Simulation summary

According to rigid-ion Morse (force field), BST50 (BaSrTi2O6) [Cm] (remark: doubtful) has a unit cell volume (20 atoms) of 249.0 Å³.
At the r2SCAN level, GaBNSb [Pmn21] shows a unit cell volume (8 atoms) of 118.7 Å³.
At the HSE12s+SOC level, CaPt3Cu2 [P6/mmm] shows a unit cell volume (6 atoms) of 102.3 Å³ and a volume per atom of 17.05 Å³.
According to r²SCAN+rVV10, AlGaIr2 [Fm-3m] has a unit cell volume of 216.2 Å³ and a number of formula units Z of 4.
At the r2SCAN level, Sn3Rh3Hf2 [P6_3/mcm] shows a unit cell volume of 309.0 Å³ and a number of atoms in the cell of 16.
According to r²SCAN+U+rVV10, iron(II,III) oxide (Fe3O4) [R-3m] has a unit cell volume (hexagonal axes) of 235.2 Å³ and a number of formula units Z of 3.
According to PBE, NbW6 [Fmmm] has a unit cell volume of 458.8 Å³ and a number of formula units Z of 4.
According to r²SCAN+rVV10, BaPbS2 [I41/amd] has a unit cell volume of 470.4 Å³ and a number of formula units Z of 4.